Simulation summary

formula; space group; method; result
Li3Cu3SeS2; Cmcm, no. 63; r2SCAN+rVV10; "volume of the unit cell (36 atoms) 545.8 Å³; volume per atom 15.16 Å³"
Cs3VO4; Imm2, no. 44; r2SCAN+rVV10; volume of the unit cell (Z = 2) 368.8 Å³